First-principles data

According to Boltzmann equation in the hybrid HSE06, ilmenite-type MnGeO3 (R-3) (temperature: 300) (remark: without scattering by spins) has an average lattice thermal conductivity at 300 K (HSE06) of 10.1 W/m-K, a lattice thermal conductivity along the least conductive direction at 300 K (BTE, HSE06) of 7.71 W/m-K and a ratio of κ$_{L}$ along the most conductive direction to that along the least conductive at 300 K (Boltzmann transport, HSE06) of 1.47.